formula	symmetry	case	theory	remark	min. optical phonon freq. at Γ (imag. as negative) [cm^-1]
Rb3LuCl6	R-3	-	optPBE-vdW	-	35.99
CrFe2Al	F-43m	-	DFT-PBEsol	doubtful	220.6
TiPtZn	Cmcm	-	SevenNet-l3i5 (machine-learned potential)	-	47.11
AlSbSiS	P3m1	-	rev-vdW-DF2	-	71.00
Ca2SiAl	Cmcm	-	PET-OMAD-S (machine-learned potential)	-	107.8
In2Te	R-3m	at 2 GPa	MACE-MPA-0 (machine-learned potential)	-	46.37
MgInZr8Cu2	I4/mmm	-	DFT-r2SCAN	-	74.45
FeNi2S4	C2/m	on the lattice of FeNi2Se4	DFT-r2SCAN	-	45.69
Pb2Sn3HgSe6	Cm	-	DFT-PBEsol	-	26.69
NaCaCdAs	F-43m	-	DFT-PBEsol	-	70.36
C2H3AuClN	P21/m	-	rVV10	-	24.03
MgLa3Y2	P4/mmm	+1.5% uniaxial strain along [110]	MACE-MPA-0 (machine-learned potential)	-	50.25
MgGa2GeN4	I-42m	-	DFT-r2SCAN	-	208.1
SrY4Se5	R-3m	-	PET-OMAD-S (machine-learned potential)	-	59.65
MoNbS4	Pmmn	-	rVV10	-	23.48
NaTaN2	R-3m	at 5 GPa	DFT-PBEsol	-	98.82
MnFe2Cd	P4/mmm	-	DFT-PBEsol	-	126.9
CaCdCu4O6	Pmm2	-3% biaxial strain in the (100) plane	PET-OMAD-S (machine-learned potential)	-	75.61
PdNiBr6	R-3	-	DFT-PBEsol	not the ground state; doubtful	40.38
NaVOCl4	C2	on the lattice of NaTaOCl4	rVV10	-	-42.01
Ga4AlBSb6	P3m1	-	DFT-PBEsol	-	29.41
MgLa2TlN	P4/mmm	-	SevenNet-l3i5 (machine-learned potential)	-	36.65
Ge5Si2C	P3m1	-	DFT-r2SCAN	-	63.25
Ti6GeSi	P-6m2	-	DFT-PBEsol	-	69.24